Simulation summary

Calculations on C7H15BF3N3O3S (P-1) with r2SCAN+rVV10 shifted to the HSE06 gap yield a n (λ = 589 nm, E at 31° to b) of 1.53, a refractive index at 589 nm at 36° to the c axis of 1.62 and a refractive index at 589 nm at 55° to the c axis of 1.65.

With r2SCAN shifted to the HSE06 gap, we obtain for Ca3GaN3 (Cmcm) a na(589 nm) of 3.27, a RI at 589 nm (along b) of 2.77 and a refractive index nc at 589 nm of 2.41.